With optB88-vdW, we obtain for the zirconium silicide ZrSi (No. 65) a density of states within about 0.2 eV of the Fermi energy of 0.453 states/eV per atom and an average Fermi velocity of 4.414 10⁵ m/s. Calculations on the Mo-Ir-Pt compound Mo₄Ir₃Pt (No. 42) with DFT-r2SCAN yield a density of states within about 0.2 eV of the Fermi energy of 0.561 states/eV per atom. With r2SCAN-L, we obtain for P1 Sc2 Se1 (No. 194) a density of states within about 0.2 eV of the Fermi energy of 0.485 states/eV per atom. With MS0, we obtain for La4Pd2Zn2BC (I4/mmm) (+2.4% uniaxial strain along [100]) a density of states within about 0.2 eV of the Fermi energy of 0.570 states/eV per atom. With OFR2, we obtain for the V-Ni compound VNi₅ (No. 12) a density of states within about 0.2 eV of the Fermi energy of 1.042 states/eV per atom. With TASK, we obtain for Ga2 N1 P1 (No. 160) (+1% uniaxial strain along [1-100]) a density of states within about 0.2 eV of the Fermi energy of 0.040 states/eV per atom. With PBEsol+SOC, we obtain for Pu (Fddd) (remark: doubtful: it relaxed to a cell whose proportions differ from the given one's by over 8%) a density of states within about 0.2 eV of the Fermi energy of 1.902 states/eV per atom and an average Fermi velocity of 1.917 10⁵ m/s. Calculations on the Sr-Ag-Tl compound Sr₂AgTl (No. 11) with BEEF-vdW yield a density of states within about 0.2 eV of the Fermi energy of 0.861 states/eV per atom. Calculations on the Hf-Ni compound Hf₃Ni (No. 139) with TM yield a density of states within about 0.2 eV of the Fermi energy of 1.161 states/eV per atom. With DFT-PBEsol, we obtain for the W-Ru-Ni compound W₂RuNi (No. 123) a density of states within about 0.2 eV of the Fermi energy of 0.550 states/eV per atom, an average Fermi velocity of 4.934 10⁵ m/s, a G_H of 136.0 GPa, a modulus of elasticity (Hill average) of 356.0 GPa, an elastic stiffness constant C11 of 406.3 GPa and an elastic stiffness constant C12 of 301.6 GPa. Calculations on the Zn-Ni compound ZnNi₃ (No. 139) (on the lattice of NbNi3) with optB88-vdW yield a density of states within about 0.2 eV of the Fermi energy of 1.291 states/eV per atom, an average Fermi velocity of 1.978 10⁵ m/s, an electron spin polarization in an energy window around E_F of -51.94 % and a maximum local spin moment of 0.403 μB. With PBEsol+SOC, we obtain for the iron copper sulfide FeCu₄S₄ (No. 121) a density of states within about 0.2 eV of the Fermi energy of 0.345 states/eV per atom, a maximum local spin moment of 2.957 μB and a maximum absolute site-resolved orbital moment m_orb of 0.017 μB.